Calculated properties

Zn3Ir3Co2 (space group Pmmn), 2 + 2 superlattice
functional: PBEsol+DMFT
electronic specific heat coefficient: 30.400 mJ/(mol K²)

CaNi2Si (space group P63/mmc)
functional: r2SCAN meta-GGA
E_hull: 0.0 meV/atom
cohesive energy: 4.56 eV atom⁻¹
density of states at the Fermi level: 0.54 per eV per atom
band-structure Sommerfeld coefficient γ_band: 5.08 mJ/(mol K²)
ρ_calc: 4.61 g/cm3